| Compound | Space group | Theory | Result |
|---|---|---|---|
| cesium rubidium fluoride (CsRbF₂) | P4/mmm, no. 123 | PBEsol | density 4.351 g/cm³; mean distance to the nearest neighbour 2.900 Å; mean distance from Cs to its 6 nearest neighbours 2.903 Å; mean distance from Rb to its 6 nearest neighbours 2.903 Å |
| praseodymium titanium oxide (PrTiO₃) | Pnma, no. 62 | PBE | density 6.31 g/cm³; energy above competing phases 29 meV/atom; states at Fermi level 0.44 per eV per atom |
| Ni-Pd-Pt compound NiPdPt | P6₃mc, no. 186 | PBE | density 13.99 g/cm³; energy above competing phases 84 meV/atom; cohesive energy 4.65 eV/atom; states at Fermi level 1.94 per eV per atom |
| lithium titanium fluoride (LiTiF₅) | P4/n, no. 85 | r²SCAN+rVV10 | density 2.96 g/cm³; cohesive energy 5.13 eV/atom |
| ScV2Al4 | I4/mmm | r2SCAN | density 3.81 g/cm³; states at Fermi level 0.44 per eV per atom |
| lithium copper antimonide (Li₂CuSb) | F4̄3m, no. 216 | r²SCAN+rVV10 | density 5.36 g/cm³; energy above competing phases 32 meV/atom; cohesive energy 3.01 eV/atom |
| barium silver tungsten oxide (Ba₂AgWO₆) | I4/mmm, no. 139 | r2SCAN | density 7.55 g/cm³; energy above competing phases 50 meV/atom; cohesive energy 5.55 eV/atom; states at Fermi level 0.13 per eV per atom |
| rubidium magnesium aluminum selenide (RbMg₂AlSe₄) | I4̄2m, no. 121 | r2SCAN | density 3.62 g/cm³; energy above competing phases 114 meV/atom; cohesive energy 3.54 eV/atom |